First-principles data

InO2Ta [P63/mmc] | r²SCAN | conventional cell volume (8 atoms) 112.7 Å³
BeHgTe4Zn2 [I-42m] | r2SCAN+rVV10 | conventional cell volume (Z = 2) 447.4 Å³